DFT results

GGA-PBEsol run on Sc₂InGaN₄ in P2/m, #10 finished: unit cell volume = 88.77 Å³, number of formula units Z = 1
PET-MAD-S 1.6 (machine-learned potential) run on Sc₃Pt₂ in P3̄m1, #164 finished: unit cell volume = 101.5 Å³, number of formula units Z = 1
r²SCAN run on GaAlO3 in R3m finished: unit cell volume (hexagonal axes) = 162.4 Å³, number of atoms in the cell = 15
r²SCAN run on BaCaZr2O6 in Pmn21 finished: unit cell volume (20 atoms) = 278.8 Å³
GGA-PBEsol run on LuNbO₄ in I4₁/amd, #141 finished: unit cell volume = 334.0 Å³, number of formula units Z = 4
r²SCAN run on Cs₂Cu₆S₂TeSe in Cm, #8 finished: unit cell volume = 710.2 Å³, number of formula units Z = 2
HSE run on Cd₂MgSe₂Te in Imm2, #44 finished: unit cell volume (Z = 2) = 363.4 Å³
r2SCAN+D3(BJ) run on SnCdO₂ in P4mm, #99 finished: unit cell volume = 66.63 Å³, number of atoms in the cell = 4
PBE+D3(BJ) run on ZrSSe in P3̄m1, #164 finished: unit cell volume (Z = 2) = 138.3 Å³
r2SCAN+D3(BJ)-ATM run on Cd3Mg3S2Se4 in P3m1 finished: unit cell volume (Z = 1) = 312.3 Å³
r²SCAN run on Ba₂LaC₁₀O₃ in Pmmn, #59 finished: unit cell volume = 456.3 Å³, number of formula units Z = 2
DFT-LDA run on YAgNiB₂C in I4̄m2, #119 finished: unit cell volume (Z = 2) = 139.9 Å³
GGA-PBE run on Ti2HfCN2 in I4/mmm finished: unit cell volume (Z = 2) = 128.0 Å³
GGA-PBEsol run on SrZn₂Bi₂ in P3̄m1, #164 finished: unit cell volume (5 atoms) = 142.1 Å³
r2SCAN+D3 run on MnP-type IrSi in Pnma finished: unit cell volume (8 atoms) = 111.4 Å³, volume per atom = 13.93 Å³
GGA-PBE run on Y₂Cr₂C₃ in C2/m, #12 finished: unit cell volume (Z = 2) = 188.7 Å³, volume per atom = 13.48 Å³